Calculated properties

Within LDA, ZrVS3Se [Pm] (remark: another spin order may be lower) is found to have a total magnetic moment per formula unit of 1.00 μB.
HeTi2Ni2Al10 [I4/mmm] was studied in r2SCAN, where its total magnetic moment per formula unit equals 0.00 μB.